Simulation summary

* Sn2Zn3La3 (Cmcm, orthorhombic): r²SCAN interband ε2 (3 eV) 11, interband ε2 (5 eV) 8.0
* Bi4Ag4Ba3 (Immm, orthorhombic): r2SCAN+rVV10 interband ε2 (0.5 eV) 6.3, interband ε2 (0.75 eV) 7.2, interband ε2 (1 eV) 12, interband ε2 (1.25 eV) 11, interband ε2 (1.5 eV) 11, interband ε2 (2 eV) 20
* Sr2Cu3Ga (Fmmm): r²SCAN interband ε2 (0.5 eV) 90, interband ε2 (0.75 eV) 43, interband ε2 (1 eV) 25, interband ε2 (1.25 eV) 22, interband ε2 (1.5 eV) 23, interband ε2 (2 eV) 7.8
* Al3PdBa (I4mm, tetragonal): r²SCAN interband ε2 (0.5 eV) 25, interband ε2 (0.75 eV) 33, interband ε2 (1 eV) 54, interband ε2 (1.25 eV) 33, interband ε2 (1.5 eV) 26, interband ε2 (2 eV) 14